Computed values

ScTaO4 in No. 14 by LDA => unit cell volume 137.5 Å³, number of atoms in the cell 12
Cd2HgZn2Se5 in No. 160 by HSE => unit cell volume (hexagonal axes) 801.3 Å³, number of formula units Z 3
LaAu in No. 194 by HSE => unit cell volume 122.8 Å³, number of formula units Z 2
antarcticite (CaH12O6Cl2) by SevenNet-l3i5 (machine-learned potential) => unit cell volume (21 atoms) 217.9 Å³, volume per atom 10.38 Å³
Ag2AsPO6 in No. 12 by r²SCAN => unit cell volume (40 atoms) 479.6 Å³, volume per atom 11.99 Å³
CaCN2 in No. 166 by GGA-PBEsol => unit cell volume (hexagonal axes) 171.7 Å³, number of formula units Z 3
TiV2Sb in No. 40 by r²SCAN => unit cell volume 253.8 Å³, number of formula units Z 4
Ca2Au10Bi3 in No. 160 by r2SCAN+rVV10 => unit cell volume (hexagonal axes) 1887 Å³, number of formula units Z 6, volume per atom 20.97 Å³
V3AlH3 in No. 223 by r²SCAN => unit cell volume 124.0 Å³, number of atoms in the cell 14
TaVN2 in Amm2 by PET-OMat-S (machine-learned potential) => unit cell volume (Z = 4) 157.7 Å³
La7B in No. 25 by r²SCAN => unit cell volume (48 atoms) 1670 Å³, volume per atom 34.80 Å³
BaMg3S4 in No. 6 by r²SCAN => unit cell volume 214.6 Å³, number of formula units Z 1, volume per atom 26.83 Å³
Ca2Zr2PbGeO10 in No. 1 by LDA => unit cell volume (16 atoms) 209.6 Å³, volume per atom 13.10 Å³
BaCaSnF8 in Cm by r²SCAN => unit cell volume (Z = 2) 351.9 Å³, volume per atom 16.00 Å³
Ba2TiSnO6 in No. 25 by GGA-PBE => unit cell volume 140.7 Å³, number of atoms in the cell 10, volume per atom 14.07 Å³
MgZnGeSiAs4 in No. 82 by WC => unit cell volume (16 atoms) 376.5 Å³, volume per atom 23.53 Å³